Computed values

- CaMgAu$_{2}$Si (I$\bar{4}$m2, No. 119): BEEF-vdW lowest optical phonon at the zone centre (negative if imaginary) 39.61 cm⁻¹
- Ni$_{2}$W$_{2}$Si$_{3}$Ge (P4mm, No. 99): DFT-PBEsol lowest optical phonon at the zone centre (negative if imaginary) 54.54 cm⁻¹